Simulation summary

Sb2(SO4)3 [P21/c], Sn on Sb's site, site 4e at 0.12 0.2 0.44, in the growth that favours it most
functional: r²SCAN with HSE06 band edges
formation energy with Fermi level at valence band top (charge +1): -0.95 eV
formation energy with Fermi level at valence band top (charge 0): 1.18 eV
formation energy with Fermi level at valence band top (charge -1): 2.97 eV

Ta<sub>2</sub>O<sub>5</sub> [Cmmm], +1.5% shear strain between [001] and [100]
functional: PBEsol+D3(BJ)-ATM
calculated band gap: 2.18 eV
experimental value: unstrained Ta2O5 (phase not stated): band gap 4.1 eV (approximate value)

Ba<sub>2</sub>Mo<sub>2</sub>O<sub>4</sub>(OH)F<sub>7</sub> [P1]
functional: HSE06
calculated least direct gap: 5.00 eV
calculated band gap with spin-orbit coupling: 4.99 eV

ZrSnS2Se2 [Pmn21]
functional: rVV10
volume: 25.4 Å³/atom

BaCoRhO6 [P1]
functional: r²SCAN+U
gap slope with pressure: -12.6 meV/GPa
calculated gap slope with log volume: 1.24 eV
calculated least direct gap slope with log volume: 0.97 eV
log moment slope with log volume: 0.35
hydrostatic bulk modulus: 98.5 GPa

SrCa<sub>2</sub>Sb<sub>2</sub> [P-3m1], at 600 K
functional: r²SCAN+rVV10
frequency below which heat is carried (50%): 46 cm-1
frequency below which heat is carried (90%): 83 cm-1

BaPt<sub>4</sub>In<sub>6</sub> [P-6m2]
functional: r2SCAN
wavelength (dip in reflectance): 400 nm
reflectance (dip in reflectance): 41 %

Sc8CuGa2 [C2/m]
functional: r2SCAN
resistivity times mean free path along worst axis: 75.7 ×10⁻¹⁶ Ω m²

Ag3VS4 [Pmn21], electrons
functional: r²SCAN with spin–orbit coupling
remark: The undoped crystal's own electrons and holes change the coefficient by 10 μV/K or more up to 10¹⁸ per cm³ at 600 K and up to 10¹⁹ at 900 K, and the second set's often at heavier doping and lower temperature too. Those values, of which some even have their sign reversed, hang on the gap, and on giving electrons and holes the same relaxation time. r2SCAN usually makes a gap too narrow. HSE06 gives these bands a gap of 1.38 eV
Seebeck coefficient at 300 K (doping 1e+18 per cm³): -708 μV/K
Seebeck coefficient at 300 K (doping 1e+19 per cm³): -510 μV/K
Seebeck coefficient at 300 K (doping 1e+20 per cm³): -312 μV/K
Seebeck coefficient at 300 K (doping 1e+21 per cm³): -122 μV/K

V<sub>2</sub>Ru<sub>3</sub>Ir<sub>3</sub> [Pm]
functional: r2SCAN
absorption of a small sphere in water (400 to 700 nm): 5.2 μm²/μm³
absorption of a small sphere in water (700 to 1350 nm): 2.7 μm²/μm³

TmZnSn<sub>2</sub> [P4/nmm]
functional: r2SCAN
states at Fermi level with spin-orbit coupling: 0.39 per eV per atom

Sm2OS2 [P21/c]
functional: r2SCAN
elastic constant (C46): -1.1 GPa